We ran phonons alone in r²SCAN, at 300 K on Ta2V3Si in P63/mmc and found that its electron mean free path at 300 K is 2.0 nm.